Q: What does HSE06 give for Ag2CdO4 (I41/amd)?
A: The calculated band gap is 1.98 eV.